r2SCAN+U run on rhombohedral NiFe(BO3)2 in R-3, No. 148 finished: resistivity times mean free path along worst axis = 42.9 ×10⁻¹⁶ Ω m², spin polarisation of current = 100 %
GLLB-SC run on tetragonal SrHfO3 in I4/mcm, +0.75% uniaxial strain along [110] (remark: doubtful) finished: hole mass (harmonic mean over directions) = 2.503 m_e
r²SCAN run on tetragonal VCuN in P4/nmm, No. 129, at 12 gigapascals finished: lowest optical phonon at the zone centre (negative if imaginary) = 98.38 cm⁻¹
rVV10 run on monoclinic ZrS3 in P21/m, No. 11, uniaxial strain ε = +1% along [100] (remark: without LO-TO splitting) finished: highest zone-center phonon frequency = 498 cm-1; vs experimental value: unstrained ZrS3 (ZrSe3 type, P21/m): highest zone-centre phonon = 530 cm⁻¹ (Ag mode, S-S pair stretch, Raman)
r²SCAN run on orthorhombic Mg2AuGa3 in Pmm2, No. 25 finished: elastic constant (C11) = 71.6 GPa, elastic constant (C12) = 47.0 GPa, elastic constant (C13) = 27.1 GPa, elastic constant (C22) = 124 GPa, elastic constant (C23) = 80.9 GPa, elastic constant (C33) = 166 GPa
MACE-MPA-0 (machine-learned potential) run on rhombohedral BeZn4S2Se3 in R3m, No. 160 finished: elastic constant C44 = 25.79 GPa, Poisson's ratio (Hill average) = 0.305, longitudinal speed of sound in a polycrystal = 4.785 km/s, transverse speed of sound in a polycrystal = 2.533 km/s, elastic Debye temperature = 304.6 K
r²SCAN run on Hf4GeAs in P4/mcc finished: computed band gap with spin-orbit coupling = 0.00 eV
r²SCAN run on Fe2CoNiSb8 in P-1 finished: density = 8.10 g/cm³, energy above competing phases = 68 meV/atom, cohesive energy = 3.29 eV/atom, states at Fermi level = 0.20 per eV per atom
r²SCAN run on tetragonal LiSr4Si4N8F in P4nc, No. 104 (remark: signs depend on the cell's orientation) finished: electrons' part of the Pockels coefficient (r13) = -0.07 pm/V, electrons' part of the Pockels coefficient (r51) = -0.07 pm/V, electrons' part of the Pockels coefficient (r33) = 0.06 pm/V
r²SCAN run on tetragonal MgAs4 in P41212, No. 92 finished: density = 4.60 g/cm³, cohesive energy = 2.93 eV/atom; vs experimental value: density = 4.62 g/cm³
r²SCAN run on orthorhombic CaMg4Ir in Pmma, No. 51, Mössbauer hyperfine parameters of 193Ir finished: isomer shift against Ir metal (Ir) = 1.22 mm/s
r2SCAN with HSE06 band edges run on largely disordered Ca3Cr in contact with ZrO2, with 7 interfacial O atoms per nm² (remark: a learned potential made the glass; doubtful) finished: hole barrier = 4.358 eV
r2SCAN+rVV10 with HSE06 band edges run on tetragonal CdMoTeO6 in P-421m, No. 113, N substitutional on O (NO), 4e Wyckoff site, (x, y, z) = (0.28, 0.78, 0.79) (remark: further charges may be stable) finished: transition level above valence band (+3/0) = 1.37 eV, transition level below conduction band (+3/0) = 2.95 eV, transition level above valence band (0/-1) = 1.45 eV, transition level below conduction band (0/-1) = 2.88 eV
HSE run on trigonal NiCuBi2 in P-3m1, No. 164 finished: lowest optical phonon at the zone centre (negative if imaginary) = 74.12 cm⁻¹
r²SCAN run on rhombohedral Li2PbNpO6 in R3, No. 146 finished: energy above hull = 45 meV/atom, cohesive energy = 4.93 eV/atom, density = 7.66 g/cm³, formation energy with spin-orbit coupling = -2.194 eV/atom
r2SCAN with spin–orbit coupling run on hexagonal BaAuAs in P63/mmc, No. 194 (remark: The undoped crystal's own electrons and holes change the coefficient by 10 μV/K or more up to 10²⁰ per cm³ at 300 K, up to 10²⁰ at 600 K and up to 10²⁰ at 900 K, and the second set's often at heavier doping and lower temperature too. Those values, of which some even have their sign reversed, hang on the overlap, and on giving electrons and holes the same relaxation time. r2SCAN can close a real gap) finished: undoped Seebeck coefficient (300 K) = 15 μV/K, undoped Seebeck coefficient (900 K) = -25 μV/K